## CdCl2-type NiI2, double counting: fixed, kelvin: 600
PBEsol+DMFT at 600 K with a fixed double counting, paramagnetic results
largest long-time local moment (z component, paramagnetic DMFT): 1.1 μ_B
max. local √⟨m_z²⟩ (DMFT): 1.32 μ_B